Calculated properties

We ran DFT (r2SCAN) on Ni8Ge2As in C2/m and found that its plasma energy is 3.70 eV, its square root of the mean-square Fermi velocity is 3.27 ×10⁵ m/s, its product of resistivity and mean free path is 12.5 ×10⁻¹⁶ Ω m², its smallest principal plasma frequency is 2.92 eV, its ħω_p (max) is 4.22 eV and its product of resistivity and electron mean free path along the most favourable axis is 10.1 ×10⁻¹⁶ Ω m². We ran r2SCAN shifted to the HSE06 gap on K$_5$AmO$_6$ in C2/m, monoclinic and found that its refractive index along c* at a wavelength of 589 nm is 2.02, its refractive index for 589 nm light polarised parallel to the b-axis is 2.13 and its n$_a$(589 nm) is 2.16. When Rb2CdGeS4 in I-4 is calculated with DFT (PBEsol), the formation energy per atom is -0.87 eV/atom. When Cr substituting for Co in Pb2CoWO6 in C2/m (1 in 4) is calculated with DFT (r2SCAN) (remark: not the ground state), the lattice parameter a is 9.769 Å, the unit cell dimension b is 5.591 Å, the lattice constant c is 5.634 Å, the mean dopant-site bond length (CN = 6) is 2.010 Å and the relative change in mean atomic volume is -0.699 %. When Ni$_8$AgAu$_3$ in P$\bar{6}$m2, hexagonal is calculated with PET-OMat-S (machine-learned potential), the average volume per atom is 13.4 Å³/atom. When GaGeO3 in P-31m is calculated with G0W0@r2SCAN (with r2SCAN's spin-orbit coupling added), the theoretical G0W0+SOC direct band gap is 4.75 eV and the theoretical difference between the direct and fundamental band gaps (G0W0+SOC) is 0.08 eV. When CsFePuCl$_6$ in C2, monoclinic is calculated with r2SCAN+U+rVV10, the theoretical smallest direct gap is 1.11 eV and the theoretical band-gap energy (incl. SOC) is 0.95 eV. We ran G0W0+BSE on CaAs$_2$O$_6$ in P$\bar{3}$1m, trigonal and found that its lowest direct exciton binding energy is 1.054 eV, its energy of the first bright exciton is 5.707 eV and its refractive index at 589 nm including excitonic effects is 1.831. When CaAs2O6 (P-31m) is measured, the refractive index is 1.635 (at 589 nm, greatest principal value).